First-principles data

According to r²SCAN+rVV10, anti-Ruddlesden–Popper Ba4As2O (space group No. 139) has an E_above_hull of 0.0 meV atom⁻¹, a cohesive energy of 4.36 eV atom⁻¹ and a density of 5.23 g/cc. According to r²SCAN, double perovskite LiSr2ReO6 (space group No. 225) has an electron effective mass of 1.00 m_0. According to r²SCAN with spin–orbit coupling, Ca10V3O12(PO4)3F2 (space group No. 174) has a SOC-induced valence-band spin splitting of 0.00 meV and a spin-orbit-induced spin splitting in the conduction band of 0.00 meV. According to r²SCAN, Y2Rh2Ga (space group No. 71) has a 4p-projected electron count per Ga site in the occupied bands of 2.2 and a gallium 4p band centre (filled states only, Fermi level at zero) of -3.01 eV. At the PBEsol+SOC level, PtAg (space group No. 164) shows a mean density of states in a window of roughly ±0.2 eV centred on EF of 0.640 states/eV per atom and a ⟨vF⟩ of 5.066 10⁵ m/s. According to r²SCAN, Hf2N2Po (space group No. 194) (remark: with spin-orbit coupling) has an energy relative to the most stable decomposition products of 87 meV atom⁻¹. According to r²SCAN, Fe2Pd3Pt (space group Cmmm) has an elastic tensor component C11 of 244 GPa, an elastic tensor component C12 of 167 GPa, an elastic tensor component C13 of 162 GPa, an elastic tensor component C22 of 255 GPa, an elastic tensor component C23 of 160 GPa and an elastic tensor component C33 of 265 GPa. According to HSE, double perovskite La2NiIrO6 has a calculated energy band gap of 1.37 eV. According to r²SCAN, MgIn (space group No. 166) has a DOS(EF) of 0.35 per eV per atom. At the HSE level, the Al_La–H_i complex in hexagonal La2O3 shows an ε(1+/1-) − Ev of 3.61 eV and an Ec − ε(1+/1-) of 1.69 eV. At the r²SCAN level, TiTa2Ru3 (space group No. 123) (remark: metallic, and in good metals electrons carry most of the heat) shows a K/G of 2.82, a speed of longitudinal sound waves of 5.37 km/s, a sound velocity vT (shear mode) of 2.64 km/s, a Debye sound velocity vD of 2.96 km/s, a ΘD of 356 K and a minimum lattice thermal conductivity of 0.96 W/m·K. According to r²SCAN+rVV10, orthorhombic SrNbO3(010) on top of L12 NbRh3(100) has a W_sep of 3.76 J/m², a shortest interatomic distance across the interface of 2.09 Å and a Φ(SrNbO3) − Φ(NbRh3) of -3.05 eV. At the r²SCAN level, LiYPd2Ge2 (space group No. 164) shows a ΔEf of -0.79 eV atom⁻¹. According to r²SCAN, Sr8Fe3N8 (space group No. 12) has a Fe–N nearest-neighbor distance of 1.72 Å and a Sr–N nearest-neighbor distance of 2.50 Å. At the HSE level, KPu(AsO4)2 (space group No. 12) shows a calculated lowest direct bandgap of 2.28 eV. According to r²SCAN, the (100) surface of Ag3AsS4 (space group Pmn21) (15.5 Å film) has a surface IP of 5.93 eV.